| Crystal | Symmetry | Functional | Result |
|---|---|---|---|
| triclinic AlZnAgSe3 | P1, triclinic | BEEF-vdW | unit cell volume 151.8 Å³; number of atoms in the cell 6 |
| SmBiMoO5 | P4/m | r2SCAN+rVV10 | unit cell volume (Z = 4) 450.9 Å³ |
| orthorhombic AlGa2N3 | C2221, orthorhombic | r2SCAN | volume of the conventional unit cell 265.2 Å³; number of atoms in the cell 24 |
| monoclinic SnWGe2O8 | P2/m, monoclinic | PBEsol | volume of the unit cell (Z = 1) 128.2 Å³; volume per atom 10.69 Å³ |